Simulation summary

| crystal | symmetry | system | functional | result |
|---|---|---|---|---|
| La2Rh4Bi3 (110) surface | #64 | - | the study of adsorption in HSE06 (starting from r2SCAN's structures) | hydrogen adsorption energy calculated with the HSE06 hybrid functional -0.74 eV; CO adsorption energy (HSE06) -2.183 eV; difference in adsorption energy (H minus CO) at the HSE06 level 1.45 eV |
| ScPt2Si (110) surface | #62 | - | the study of adsorption in HSE06 (starting from r2SCAN's structures) | hydrogen adsorption energy calculated with the HSE06 hybrid functional -0.81 eV; CO adsorption energy (HSE06) -1.61 eV; difference in adsorption energy (H minus CO) at the HSE06 level 0.80 eV |
| Ca2Rh3Al (10-11) surface | #166 | - | the study of adsorption in HSE06 (starting from r2SCAN's structures) | hydrogen adsorption energy calculated with the HSE06 hybrid functional -0.76 eV; sulfur adsorption energy calculated with the HSE06 hybrid functional -2.442 eV; HSE06 adsorption energy difference ΔE_H* − ΔE_S* 1.68 eV |
| MnTiN2 (010) surface | #33 | slab: large | the study of adsorption in HSE06 (starting from r2SCAN's structures) | hydrogen adsorption energy calculated with the HSE06 hybrid functional -0.77 eV |
| Tl3BiTe (001) surface | #129 | slab: large | the study of adsorption in HSE06 (starting from r2SCAN's structures) | hydrogen adsorption energy calculated with the HSE06 hybrid functional 0.21 eV |
| YZr4N4 (31-2) surface | #12 | - | the study of adsorption in HSE06 (starting from r2SCAN's structures) | hydrogen adsorption energy calculated with the HSE06 hybrid functional -0.72 eV; chlorine adsorption energy calculated with the HSE06 hybrid functional -2.50 eV; HSE06 adsorption energy difference ΔE_H* − ΔE_Cl* 1.77 eV |
| Cu3Be (102) surface | #123 | - | the study of adsorption in HSE06 (starting from r2SCAN's structures) | hydrogen adsorption energy calculated with the HSE06 hybrid functional -0.44 eV |
| Cd2SiS4 (101) surface | #121 | - | the study of adsorption in HSE06 (starting from r2SCAN's structures) | hydrogen adsorption energy calculated with the HSE06 hybrid functional 1.71 eV |